With r²SCAN, we obtain for Lu on Hf's site next to Sr on Hf's site in monoclinic HfO2 (space group P21/c) (remark: the host may rearrange around Lu_Hf–Sr_Hf(0); the host may rearrange around Sr_Hf(+1)) a binding energy of the complex (Lu_Hf^- + Sr_Hf^+ → (Lu_Hf-Sr_Hf)^0, > 0 is attractive) of 0.79 eV.
Calculations on a pair made of N on the O site and Ge on the In site in bixbyite In2O3 with HSE (remark: the host may rearrange around Ge_In–N_O(+5); Ge_In–N_O(+5) may not be converged; N_O(+5) may not be converged) yield a binding energy of the complex (Fermi level at the host's own trapped hole's level, > 0 is attractive) of -1.00 eV.
With PBE0, we obtain for a pair made of an O vacancy defect and N on the O site in beta-Ga2O3 (space group C2/m) a binding energy of the complex (N_O^+ + Vac_O^2+ → (N_O-Vac_O)^3+, > 0 is attractive) of -0.47 eV, a binding energy of the complex (N_O^0 + Vac_O^2+ → (N_O-Vac_O)^2+, > 0 is attractive) of 0.11 eV, a binding energy of the complex (N_O^- + Vac_O^2+ → (N_O-Vac_O)^+, > 0 is attractive) of 1.17 eV and a binding energy of the complex (N_O^- + Vac_O^0 → (N_O-Vac_O)^-, > 0 is attractive) of 0.28 eV.
With PBE0, we obtain for a pair made of Y on the Hf site and La on the Hf site in ordered Hf0.5Zr0.5O2 (space group Pc) (long-range-ordered alloy) (remark: the host may rearrange around La_Hf–Y_Hf(+2); the host may rearrange around La_Hf(+1); the host may rearrange around Y_Hf(+1)) a binding energy of the complex (La_Hf^+ + Y_Hf^+ → (La_Hf-Y_Hf)^2+, > 0 is attractive) of 0.84 eV.
Calculations on a pair made of a H interstitial and Cl on the O site in α-Al2O3 (space group R-3c) with HSE yield a binding energy of the complex (Cl_O^+ + H_i^+ → (Cl_O-H_i)^2+, > 0 is attractive) of 0.29 eV and a binding energy of the complex (Cl_O^+ + H_i^- → (Cl_O-H_i)^0, > 0 is attractive) of 0.85 eV.
With HSE, we obtain for a pair made of a H interstitial and B on the Si site in 4H-SiC a binding energy of the complex (B_Si^- + H_i^+ → (B_Si-H_i)^0, > 0 is attractive) of 2.30 eV and a binding energy of the complex (B_Si^- + H_i^0 → (B_Si-H_i)^-, > 0 is attractive) of 1.52 eV.
With HSE, we obtain for a pair made of an O vacancy defect and Ca on the Zr site in baddeleyite (ZrO2) (remark: the host may rearrange around Ca_Zr(0)) a binding energy of the complex (neutral pair from neutral constituents, > 0 is attractive) of 6.62 eV.